La2ZrN2Se2 (space group I4/mmm, #139); DFT (r2SCAN) (remark: has imaginary modes); most imaginary phonon frequency -182 cm^-1; highest lattice vibrational frequency 803 cm^-1; highest zone-center longitudinal optical phonon frequency 616 cm^-1
BaCa6O(PO4)4 (space group R-3m, #166); DFT (r2SCAN) (remark: has imaginary modes); most imaginary phonon frequency -46 cm^-1; highest lattice vibrational frequency 1137 cm^-1; highest zone-center longitudinal optical phonon frequency 1137 cm^-1
BaCaNiF6 (space group P-31c, #163); r2SCAN+U (remark: has imaginary modes); most imaginary phonon frequency -29 cm^-1; highest lattice vibrational frequency 470 cm^-1; highest zone-center longitudinal optical phonon frequency 469 cm^-1
Nb2Te3O11 (space group P21212, #18); DFT (r2SCAN) (remark: has imaginary modes); most imaginary phonon frequency -44 cm^-1; highest lattice vibrational frequency 961 cm^-1; highest zone-center longitudinal optical phonon frequency 952 cm^-1
SiTeSe (space group C2/m, #12); r2SCAN+rVV10 (remark: has imaginary modes); most imaginary phonon frequency -31 cm^-1; highest lattice vibrational frequency 519 cm^-1
SrRhF6 (space group R-3, #148); DFT (r2SCAN) (remark: has imaginary modes); most imaginary phonon frequency -34 cm^-1; highest lattice vibrational frequency 654 cm^-1; highest zone-center longitudinal optical phonon frequency 654 cm^-1
CaAg2SiF8 (space group P2/m, #10); DFT (r2SCAN) (remark: has imaginary modes); most imaginary phonon frequency -95 cm^-1; highest lattice vibrational frequency 828 cm^-1; highest zone-center longitudinal optical phonon frequency 828 cm^-1
Cs2TeI4Br2 (space group I4/mmm); r2SCAN+rVV10 (remark: has imaginary modes); most imaginary phonon frequency -11 cm^-1; highest lattice vibrational frequency 208 cm^-1; highest zone-center longitudinal optical phonon frequency 208 cm^-1
CoGa2F9 (space group C2/m, #12); r2SCAN+U (remark: has imaginary modes); most imaginary phonon frequency -77 cm^-1; highest lattice vibrational frequency 704 cm^-1; highest zone-center longitudinal optical phonon frequency 704 cm^-1
AgVF6 (space group P42/mcm, #132); DFT (r2SCAN) (remark: has imaginary modes); most imaginary phonon frequency -50 cm^-1; highest lattice vibrational frequency 738 cm^-1; highest zone-center longitudinal optical phonon frequency 730 cm^-1
KCu2H3Se2O10 (space group C2/m); DFT (r2SCAN) (remark: has imaginary modes); most imaginary phonon frequency -814 cm^-1; highest lattice vibrational frequency 3578 cm^-1; highest zone-center longitudinal optical phonon frequency 3578 cm^-1
AgPS (space group Pnma, #62); DFT (r2SCAN) (remark: has imaginary modes); most imaginary phonon frequency -29 cm^-1; highest lattice vibrational frequency 527 cm^-1; highest zone-center longitudinal optical phonon frequency 527 cm^-1
K2P2S6 (space group Immm); r2SCAN+rVV10 (remark: has imaginary modes); most imaginary phonon frequency -15 cm^-1; highest lattice vibrational frequency 698 cm^-1; highest zone-center longitudinal optical phonon frequency 698 cm^-1
PbTa2V2O11 (space group R-3m); DFT (r2SCAN) (remark: has imaginary modes); most imaginary phonon frequency -60 cm^-1; highest lattice vibrational frequency 1056 cm^-1; highest zone-center longitudinal optical phonon frequency 1055 cm^-1
Ge5As2Te8 (space group P-3m1); r2SCAN+rVV10 (remark: has imaginary modes); most imaginary phonon frequency -90 cm^-1
BaUSi2O8 (space group Cmcm, #63); DFT (r2SCAN) (remark: has imaginary modes); most imaginary phonon frequency -85 cm^-1; highest lattice vibrational frequency 1258 cm^-1; highest zone-center longitudinal optical phonon frequency 1258 cm^-1